## KCuMnTe3 [P21/m]
r²SCAN+rVV10 results
unit cell volume: 336.4 Å³
number of atoms in the cell: 12
volume per atom: 28.03 Å³

## Sr2Zn3Ga4Sn [No. 115]
GGA-PBEsol results
unit cell volume (Z = 1): 209.4 Å³
volume per atom: 20.94 Å³

## Al4NSb3 [No. 121]
r²SCAN-L results
unit cell volume: 365.1 Å³
number of formula units Z: 2

## CsCuThTe3 [No. 63]
r²SCAN results
unit cell volume: 894.0 Å³
number of formula units Z: 4
volume per atom: 37.25 Å³

## MnPS [P21/c]
r²SCAN results
unit cell volume (Z = 4): 179.2 Å³

## TaO2 [R-3m]
PBE+D3(BJ) results
unit cell volume (hexagonal axes, Z = 3): 111.9 Å³

## CsK2NaAu2As2 [Pm]
HSE results
unit cell volume (8 atoms): 246.4 Å³
volume per atom: 30.80 Å³

## Pt3Ga3Sn4 [No. 229]
r²SCAN results
unit cell volume (40 atoms): 806.0 Å³
volume per atom: 20.15 Å³

## Al5B2P7 [Imm2]
GGA-PBEsol results
unit cell volume: 492.9 Å³
number of atoms in the cell: 28

## AgMg3Pd(PO4)3 [No. 15]
r²SCAN+rVV10 results
unit cell volume: 875.2 Å³
number of atoms in the cell: 80

## CsLaIr4Ge2Si2 [No. 123]
r²SCAN results
unit cell volume: 214.5 Å³
number of formula units Z: 1

## ferruccite (NaBF4) [No. 63]
optB86b-vdW results
unit cell volume: 286.3 Å³
number of formula units Z: 4